First-principles data

Q: What does r²SCAN+rVV10 with HSE06 band edges give for a Si2N2O (110)/ScAlN2 (010) [wurtzite (10-10)] junction?
A: The band offset VBM(Si2N2O) − VBM(ScAlN2) is -0.35 eV and the band offset CBM(Si2N2O) − CBM(ScAlN2) is 2.09 eV.

Q: What does r²SCAN+rVV10 with HSE06 band edges give for a hexagonal CdSe (11-20)/CaO2 (001) junction?
A: The band offset VBM(CdSe) − VBM(CaO2) is 0.585 eV and the band offset CBM(CdSe) − CBM(CaO2) is -3.07 eV.

Task: estimate the r²SCAN+rVV10 with HSE06 band edges result for a hexagonal MoS2 (0001)/BiS2 (110) junction.
Answer: band offset VBM(MoS2) − VBM(BiS2) -0.26 eV

Task: estimate the r²SCAN+rVV10 with HSE06 band edges result for an Ag2BaSnSe4 (010)/Mg2Sn (111) junction.
Answer: band offset VBM(Ag2BaSnSe4) − VBM(Mg2Sn) -0.94 eV and band offset CBM(Ag2BaSnSe4) − CBM(Mg2Sn) -0.10 eV

Task: estimate the r²SCAN+rVV10 with HSE06 band edges result for P41212 SiO2(100) on F-43m GaP(110).
Answer: band offset VBM(SiO2) − VBM(GaP) -3.02 eV and band offset CBM(SiO2) − CBM(GaP) 2.32 eV

Q: What does r²SCAN+rVV10 with HSE06 band edges give for Cmc21 Cs2Se3(010) on Cmme Pb2OClF(010)?
A: The band offset VBM(Cs2Se3) − VBM(Pb2OClF) is 2.42 eV and the band offset CBM(Cs2Se3) − CBM(Pb2OClF) is 0.72 eV.

Q: What does r²SCAN+rVV10 with HSE06 band edges give for a MgAl2O4 (110)/GaAs (110) junction?
A: The band offset VBM(MgAl2O4) − VBM(GaAs) is -4.05 eV and the band offset CBM(MgAl2O4) − CBM(GaAs) is 1.91 eV.

Q: What does r²SCAN+rVV10 with HSE06 band edges give for P4mm PbTiO3(100) on I-4m2 KGa3(110)?
A: The band offset VBM(PbTiO3) − VBM(KGa3) is -2.54 eV and the band offset CBM(PbTiO3) − CBM(KGa3) is -0.21 eV.

Task: estimate the r²SCAN+rVV10 with HSE06 band edges result for a rhombohedral InSe (0001)/CaGa2As2 (20-25) junction.
Answer: band offset VBM(InSe) − VBM(CaGa2As2) -1.60 eV and band offset CBM(InSe) − CBM(CaGa2As2) -0.880 eV

Q: What does r²SCAN+rVV10 with HSE06 band edges give for a CaO2H2 (0001)/GaGeTe (0001) junction?
A: The band offset VBM(CaO2H2) − VBM(GaGeTe) is -1.38 eV and the band offset CBM(CaO2H2) − CBM(GaGeTe) is 3.96 eV.

Task: estimate the r²SCAN+rVV10 with HSE06 band edges result for a GaP (110)/LaN (100) junction.
Answer: band offset VBM(GaP) − VBM(LaN) -0.02 eV and band offset CBM(GaP) − CBM(LaN) 1.55 eV

Q: What does r²SCAN+rVV10 with HSE06 band edges give for a CoCr2O4 (100)/LaCuOS (001) junction?
A: The band offset VBM(CoCr2O4) − VBM(LaCuOS) is -1.08 eV and the band offset CBM(CoCr2O4) − CBM(LaCuOS) is -0.08 eV.

Task: estimate the r²SCAN+rVV10 with HSE06 band edges result for a PbS (111)/InP (111)B junction, coincidence cell 3.
Answer: band offset VBM(PbS) − VBM(InP) 0.175 eV and band offset CBM(PbS) − CBM(InP) -0.764 eV

Task: estimate the r²SCAN+rVV10 with HSE06 band edges result for Fm-3m CaSe(100) on I-42d AgGaS2(101).
Answer: band offset VBM(CaSe) − VBM(AgGaS2) 0.104 eV and band offset CBM(CaSe) − CBM(AgGaS2) 0.679 eV

Task: estimate the r²SCAN+rVV10 with HSE06 band edges result for a Bi2Ti4O11 (100)/CaHBr (001) junction.
Answer: band offset VBM(Bi2Ti4O11) − VBM(CaHBr) 0.660 eV and band offset CBM(Bi2Ti4O11) − CBM(CaHBr) -0.937 eV

Q: What does HSE06 give for a CdSnP2 (100)/ZnSe (100) junction, coincidence cell 2 (remark: not checked against measurements)?
A: The band offset VBM(CdSnP2) − VBM(ZnSe) is 0.14 eV and the band offset CBM(CdSnP2) − CBM(ZnSe) is -1.00 eV.

Task: estimate the r²SCAN+rVV10 with HSE06 band edges result for a SrZnO2 (001)/hexagonal BN (0001) junction.
Answer: band offset VBM(SrZnO2) − VBM(BN) -0.425 eV and band offset CBM(SrZnO2) − CBM(BN) -2.09 eV

Q: What does r²SCAN+rVV10 with HSE06 band edges give for a CdSiAs2 (110)/Ge (110) junction?
A: The band offset VBM(CdSiAs2) − VBM(Ge) is -0.800 eV and the band offset CBM(CdSiAs2) − CBM(Ge) is -0.0171 eV.

Q: What does r²SCAN+rVV10 with HSE06 band edges give for a LaCuO2 (11-20)/GaF3 (11-20) junction?
A: The band offset VBM(LaCuO2) − VBM(GaF3) is 5.59 eV and the band offset CBM(LaCuO2) − CBM(GaF3) is 1.65 eV.

Task: estimate the r²SCAN+rVV10 with HSE06 band edges result for a MgTe2O5 (110)/TiO2 (110) (P4_2/mnm) junction.
Answer: band offset VBM(MgTe2O5) − VBM(TiO2) 1.21 eV and band offset CBM(MgTe2O5) − CBM(TiO2) 1.11 eV

Q: What does r²SCAN+rVV10 with HSE06 band edges give for a PbBrF (001)/GaGeTe (0001) junction?
A: The band offset VBM(PbBrF) − VBM(GaGeTe) is -2.92 eV.

Task: estimate the r²SCAN+rVV10 with HSE06 band edges result for a HoN (100)/ZnO (11-20) junction (remark: 4f levels left out).
Answer: band offset VBM(HoN) − VBM(ZnO) 1.98 eV and band offset CBM(HoN) − CBM(ZnO) 0.287 eV

Q: What does r²SCAN+rVV10 with HSE06 band edges give for Pm-3m RbGeI3(110) on Immm RbO(001)?
A: The band offset VBM(RbGeI3) − VBM(RbO) is 0.319 eV and the band offset CBM(RbGeI3) − CBM(RbO) is -2.82 eV.

Q: What does r²SCAN+rVV10 with HSE06 band edges give for a GaS (0001)/InS (101) junction?
A: The band offset VBM(GaS) − VBM(InS) is -0.56 eV and the band offset CBM(GaS) − CBM(InS) is -0.17 eV.

Q: What does r²SCAN+rVV10 with HSE06 band edges give for an InSe (0001) (P-6m2)/GaAs (111)A junction, coincidence cell 2?
A: The band offset VBM(InSe) − VBM(GaAs) is -1.23 eV and the band offset CBM(InSe) − CBM(GaAs) is -1.43 eV.

Task: estimate the r²SCAN+rVV10 with HSE06 band edges result for a GaSe (0001) (P6_3/mmc)/AlGaN2 (110) [wurtzite (10-10)] junction.
Answer: band offset VBM(GaSe) − VBM(AlGaN2) 1.06 eV and band offset CBM(GaSe) − CBM(AlGaN2) -1.53 eV

Task: estimate the r²SCAN+rVV10 with HSE06 band edges result for a ZnTe (100)/SrS (100) junction.
Answer: band offset VBM(ZnTe) − VBM(SrS) 1.56 eV and band offset CBM(ZnTe) − CBM(SrS) 0.18 eV

Q: What does r²SCAN+rVV10 with HSE06 band edges give for a Nb2O5 (001)/hexagonal MoTe2 (0001) junction?
A: The band offset VBM(Nb2O5) − VBM(MoTe2) is -3.68 eV and the band offset CBM(Nb2O5) − CBM(MoTe2) is -0.78 eV.

Q: What does r²SCAN+rVV10 with HSE06 band edges give for a TiCoSb (110)/AgAlSe2 (101) junction?
A: The band offset VBM(TiCoSb) − VBM(AgAlSe2) is 0.915 eV and the band offset CBM(TiCoSb) − CBM(AgAlSe2) is 0.00263 eV.

Task: estimate the r²SCAN+rVV10 with HSE06 band edges result for an InN (11-20)/Xe (110) junction.
Answer: band offset VBM(InN) − VBM(Xe) 2.50 eV and band offset CBM(InN) − CBM(Xe) -3.78 eV

Q: What does r²SCAN+rVV10 with HSE06 band edges give for a monoclinic HfZrO4 (001) [ferroelectric hafnia (100)]/K2PtS2 (001) junction?
A: The band offset VBM(HfZrO4) − VBM(K2PtS2) is -4.66 eV and the band offset CBM(HfZrO4) − CBM(K2PtS2) is -1.35 eV.

Task: estimate the r²SCAN+rVV10 with HSE06 band edges result for a triclinic HfZrO4 (001) [baddeleyite (001)]/GeAsSe (001) junction.
Answer: band offset VBM(HfZrO4) − VBM(GeAsSe) -1.55 eV and band offset CBM(HfZrO4) − CBM(GeAsSe) 1.54 eV